CoIBr in I2$_{1}$2$_{1}$2$_{1}$ by r2SCAN+U → total spin moment per formula unit 0.00 μB
SnGeTe2 in Pm by r2SCAN+rVV10 → total spin moment per formula unit 0.00 μB
HfV$_{3}$N$_{4}$ in Cmmm by GGA-PBE (remark: doubtful; another spin order may be lower) → total spin moment per formula unit 1.32 μB
Na2Nb4O11 in Cm by r²SCAN → total spin moment per formula unit 0.00 μB